First-principles data

According to r2SCAN+D4, NbS3-I (P-1) has a barrier to sliding of 1.82 meV/Å² and a barrier to sliding, at the harder gap if there are two of 1.82 meV/Å².
At the vdW-DF3-opt2 level, the strontium antimonide Sr2Sb (R-3m) shows a barrier to sliding of 2.60 meV/Å² and a barrier to sliding, at the harder gap if there are two of 2.60 meV/Å².
According to r2SCAN+rVV10, NiP2S6Sn (R3) has a barrier to sliding of 1.39 meV/Å².
At the r2SCAN+rVV10 level, P28S5 (Pc) shows a barrier to sliding of 1.64 meV/Å².